SmRh₄B₄ (P4₂/nmc, No. 137) by r²SCAN → L* value 77, CIE b* -2, chroma in the CIE L*a*b* colour space 3
TiCrC (P6̄2m, No. 189) by r²SCAN → L* value 79, color coordinate a* 0.00, CIE b* 4, chroma in the CIE L*a*b* colour space 4
NbWMoMn (F4̄3m, No. 216) by r²SCAN → L* value 82, color coordinate a* 2, CIE b* -2, chroma in the CIE L*a*b* colour space 3
Ba2MgGa3Sn4 (P-4m2) by r²SCAN → L* value 81, color coordinate a* -1, CIE b* -1, chroma in the CIE L*a*b* colour space 2
La₄AsP₃ (Cmmm, No. 65) by r²SCAN+rVV10 → L* value 63, color coordinate a* 3, CIE b* 1, chroma in the CIE L*a*b* colour space 3
Sc4GaC2Sb (P-6m2) by r²SCAN → L* value 76, color coordinate a* 0.00, CIE b* 9, chroma in the CIE L*a*b* colour space 9
Mg₇Pd₂Ga₂ (C2/m, No. 12) by r²SCAN → L* value 88, color coordinate a* -1, CIE b* -1, chroma in the CIE L*a*b* colour space 1
CeTiGe (P4/nmm, No. 129) by r²SCAN → L* value 74, color coordinate a* 1, CIE b* 0.00, chroma in the CIE L*a*b* colour space 1
BaIrPdIn₂ (P4/nmm, No. 129) by r²SCAN → L* value 81, color coordinate a* -1, CIE b* 6, chroma in the CIE L*a*b* colour space 6
La₃Ir₂Pt₂Ge₄ (Immm, No. 71) by r²SCAN → L* value 70, color coordinate a* 3, CIE b* 0.00, chroma in the CIE L*a*b* colour space 3
Rh₂AuAl (P4/mmm, No. 123) by r²SCAN → L* value 80, color coordinate a* 0.00, CIE b* -2, chroma in the CIE L*a*b* colour space 2
Ba2LaAl2Sb4 (C2/m) by r²SCAN+rVV10 → L* value 68, color coordinate a* 2, CIE b* -5, chroma in the CIE L*a*b* colour space 6
YZrRuIr (F4̄3m, No. 216) by r²SCAN → L* value 74, color coordinate a* 3, CIE b* 8, chroma in the CIE L*a*b* colour space 9
Y₂Rh₃CuSi₄ (P4̄m2, No. 115) by r²SCAN → L* value 75, color coordinate a* 3, CIE b* 9, chroma in the CIE L*a*b* colour space 10
HfV4Mn5 (P4/mmm) by r²SCAN → L* value 74, color coordinate a* 2, CIE b* -1, chroma in the CIE L*a*b* colour space 2
Mg₃TiPd₂ (Fd3̄m, No. 227) by r²SCAN → L* value 83, color coordinate a* -3, CIE b* -2, chroma in the CIE L*a*b* colour space 4
Zr₄AuZnC₂ (P6̄m2, No. 187) by r²SCAN → L* value 66, color coordinate a* 4, CIE b* -12, chroma in the CIE L*a*b* colour space 12
Ca₃Mg₉Pd₂ (Immm, No. 71) by r²SCAN → L* value 91, color coordinate a* 0.00, CIE b* 7, chroma in the CIE L*a*b* colour space 7
InSn2Se4 (I-42d) by r²SCAN+rVV10 → L* value 68, color coordinate a* 0.00, CIE b* 7, chroma in the CIE L*a*b* colour space 7
PdPt₂B (Imma, No. 74) by r²SCAN → L* value 79, color coordinate a* 0.00, CIE b* 8, chroma in the CIE L*a*b* colour space 8
δ-yttrium(II) hydride by r²SCAN → L* value 54, color coordinate a* -9, CIE b* -12, chroma in the CIE L*a*b* colour space 15
MgAgInGa (R3m, No. 160) by r²SCAN → L* value 86, color coordinate a* -1, CIE b* -1, chroma in the CIE L*a*b* colour space 1
TiSbS4 (P2/m) by r²SCAN+rVV10 → L* value 60, color coordinate a* 1, CIE b* 4, chroma in the CIE L*a*b* colour space 4
FeNi₂ZnC (P4/mmm, No. 123) by r²SCAN → L* value 74, color coordinate a* 6, CIE b* 5, chroma in the CIE L*a*b* colour space 7
Y₆ZnTe₃S₂ (C2/m, No. 12) by r²SCAN+rVV10 → L* value 62, color coordinate a* 3, CIE b* 6, chroma in the CIE L*a*b* colour space 7
La₂Ir₃PtGe₄ (P4̄m2, No. 115) by r²SCAN → L* value 73, color coordinate a* 3, CIE b* 6, chroma in the CIE L*a*b* colour space 7
Pd₃Au₂Zn (Cmmm, No. 65) by r²SCAN → L* value 82, color coordinate a* 1, CIE b* 6, chroma in the CIE L*a*b* colour space 6
Hf₄Zr₅ (I4/mmm, No. 139) by r²SCAN → L* value 78, color coordinate a* 2, CIE b* 4, chroma in the CIE L*a*b* colour space 4
Mg₄Ir₇Sb₆ (Im3̄m, No. 229) by r²SCAN → L* value 75, color coordinate a* 2, CIE b* 1, chroma in the CIE L*a*b* colour space 2
HfMoCr₄ (F4̄3m, No. 216) by r²SCAN → L* value 85, color coordinate a* -2, CIE b* 2, chroma in the CIE L*a*b* colour space 3
Sc₂NiRh (Fm3̄m, No. 225) by r²SCAN → L* value 66, color coordinate a* 14, CIE b* 7, chroma in the CIE L*a*b* colour space 15
La₄HfN₅ (I4, No. 79) by r²SCAN → L* value 54, color coordinate a* -1, CIE b* -3, chroma in the CIE L*a*b* colour space 4